crystal; symmetry; functional; phonon energy below which half of the resistivity at 77 K lies [meV]
YMgAlGe2; P3m1, trigonal; r2SCAN; 17
V5RhSi2; P-4m2, tetragonal; r2SCAN; 24
L12 ZrIr3; -; PBEsol with spin–orbit coupling; 17
Zr2Ni21B6; Fm-3m, cubic; r2SCAN; 19
CaGe; Cmcm; r2SCAN; 14
Ni3B; Pnma, orthorhombic; r2SCAN; 17
RhAs; Pnma, orthorhombic; r2SCAN; 13
LaPtGe2; Cmcm; r2SCAN; 9.8
HfCu2P2; P-3m1, trigonal; PBEsol with spin–orbit coupling; 14
SrMg2Cu2Ge2; R-3m, rhombohedral; r2SCAN; 14
LaPtAuGa2; P4/nmm, tetragonal; r2SCAN; 6.6
TbRuSi; Pnma; r2SCAN; 13
SnNb3S6; P6322; PBEsol with spin–orbit coupling; 20
Zr2SbP; P63/mmc, hexagonal; r2SCAN; 18
Sc2AsS; R-3m, rhombohedral; r2SCAN; 22
ZrTaN; P4/nmm, tetragonal; r2SCAN; 17
RhHf2N2; I4/mmm, tetragonal; r2SCAN; 14
Zr2GeSiTe2; P-4m2, tetragonal; r2SCAN; 16
NbNiAs; Pnma, orthorhombic; r2SCAN; 15
NiIr8; I4/mmm, tetragonal; r2SCAN; 17
ThAu2; P6/mmm, hexagonal; r2SCAN; 8.6
ScNiGe; Pnma; r2SCAN; 15
Sc3Sb2Te; P63/mmc, hexagonal; r2SCAN; 14